Formula; Space group; System; Functional; Mean width of the phonons, as a share of their frequency, at 300 K by the Boltzmann equation in HSE06 [%]; Share of the lattice thermal conductivity that is tunnelling between modes at 300 K by the Boltzmann equation in HSE06 [%]
Ni(ClO3)2; P2_1; temperature: 300; Boltzmann equation in the hybrid HSE06; 7.31; 46.17